Na3Tl3GeI8 in No. 166
functional: r2SCAN+rVV10
rms atomic displacement of sodium per Cartesian direction at 298 K: 0.189 angstrom
rms atomic displacement of thallium per Cartesian direction at 298 K: 0.194 angstrom
rms atomic displacement of germanium per Cartesian direction at 298 K: 0.164 angstrom
rms atomic displacement of iodine per Cartesian direction at 298 K: 0.172 angstrom

Cu2HgGeTeS3 in Cm
functional: r²SCAN
rms atomic displacement of copper per Cartesian direction at 298 K: 0.134 angstrom
rms atomic displacement of mercury per Cartesian direction at 298 K: 0.153 angstrom
rms atomic displacement of germanium per Cartesian direction at 298 K: 0.094 angstrom
rms atomic displacement of tellurium per Cartesian direction at 298 K: 0.104 angstrom
rms atomic displacement of sulfur per Cartesian direction at 298 K: 0.104 angstrom

Sr3BiAlO6 in No. 14
functional: r²SCAN
rms atomic displacement of strontium per Cartesian direction at 298 K: 0.077 angstrom
rms atomic displacement of bismuth per Cartesian direction at 298 K: 0.081 angstrom
rms atomic displacement of aluminum per Cartesian direction at 298 K: 0.065 angstrom
rms atomic displacement of oxygen per Cartesian direction at 298 K: 0.089 angstrom

ZnFe(PO4)2 in No. 11
functional: r2SCAN+U
rms atomic displacement of zinc per Cartesian direction at 298 K: 0.095 angstrom
rms atomic displacement of iron per Cartesian direction at 298 K: 0.080 angstrom
rms atomic displacement of phosphorus per Cartesian direction at 298 K: 0.077 angstrom
rms atomic displacement of oxygen per Cartesian direction at 298 K: 0.096 angstrom

Zn2Mn3O8 in No. 186
functional: r2SCAN+U
rms atomic displacement of zinc per Cartesian direction at 298 K: 0.073 angstrom
rms atomic displacement of manganese per Cartesian direction at 298 K: 0.058 angstrom
rms atomic displacement of oxygen per Cartesian direction at 298 K: 0.071 angstrom

CuCoAlSe4 in No. 91
functional: r²SCAN
rms atomic displacement of copper per Cartesian direction at 298 K: 0.098 angstrom
rms atomic displacement of cobalt per Cartesian direction at 298 K: 0.082 angstrom
rms atomic displacement of aluminum per Cartesian direction at 298 K: 0.098 angstrom
rms atomic displacement of selenium per Cartesian direction at 298 K: 0.084 angstrom

cesium nonachlorodithallate(III) in No. 167
functional: r2SCAN+rVV10
rms atomic displacement of cesium per Cartesian direction at 298 K: 0.166 angstrom
rms atomic displacement of thallium per Cartesian direction at 298 K: 0.140 angstrom
rms atomic displacement of chlorine per Cartesian direction at 298 K: 0.164 angstrom

holmium oxychloride in No. 129
functional: r²SCAN
rms atomic displacement of holmium per Cartesian direction at 298 K: 0.076 angstrom
rms atomic displacement of oxygen per Cartesian direction at 298 K: 0.081 angstrom
rms atomic displacement of chlorine per Cartesian direction at 298 K: 0.111 angstrom

LiSr3OsO6 in No. 167
functional: r²SCAN
rms atomic displacement of lithium per Cartesian direction at 298 K: 0.154 angstrom
rms atomic displacement of strontium per Cartesian direction at 298 K: 0.076 angstrom
rms atomic displacement of osmium per Cartesian direction at 298 K: 0.058 angstrom
rms atomic displacement of oxygen per Cartesian direction at 298 K: 0.089 angstrom

GaCrTeO6 in No. 102
functional: r2SCAN+U
rms atomic displacement of gallium per Cartesian direction at 298 K: 0.058 angstrom
rms atomic displacement of chromium per Cartesian direction at 298 K: 0.052 angstrom
rms atomic displacement of tellurium per Cartesian direction at 298 K: 0.046 angstrom
rms atomic displacement of oxygen per Cartesian direction at 298 K: 0.068 angstrom

Hf5Si3 in No. 193
functional: r²SCAN
rms atomic displacement of hafnium per Cartesian direction at 298 K: 0.061 angstrom
rms atomic displacement of silicon per Cartesian direction at 298 K: 0.069 angstrom

lanthanum(III) selenide in No. 62
functional: r2SCAN+rVV10
rms atomic displacement of lanthanum per Cartesian direction at 298 K: 0.086 angstrom
rms atomic displacement of selenium per Cartesian direction at 298 K: 0.092 angstrom

YLF in No. 88
functional: r²SCAN
rms atomic displacement of lithium per Cartesian direction at 298 K: 0.113 angstrom
rms atomic displacement of yttrium per Cartesian direction at 298 K: 0.077 angstrom
rms atomic displacement of fluorine per Cartesian direction at 298 K: 0.105 angstrom

shortite Na2Ca2(CO3)3
functional: r²SCAN
rms atomic displacement of sodium per Cartesian direction at 298 K: 0.114 angstrom
rms atomic displacement of calcium per Cartesian direction at 298 K: 0.086 angstrom
rms atomic displacement of carbon per Cartesian direction at 298 K: 0.089 angstrom
rms atomic displacement of oxygen per Cartesian direction at 298 K: 0.111 angstrom

Al2CrS4 in P-1
functional: r²SCAN
rms atomic displacement of aluminum per Cartesian direction at 298 K: 0.091 angstrom
rms atomic displacement of chromium per Cartesian direction at 298 K: 0.139 angstrom
rms atomic displacement of sulfur per Cartesian direction at 298 K: 0.085 angstrom

CaYO(BO3) in No. 62
functional: r²SCAN
rms atomic displacement of calcium per Cartesian direction at 298 K: 0.080 angstrom
rms atomic displacement of yttrium per Cartesian direction at 298 K: 0.068 angstrom
rms atomic displacement of boron per Cartesian direction at 298 K: 0.075 angstrom
rms atomic displacement of oxygen per Cartesian direction at 298 K: 0.086 angstrom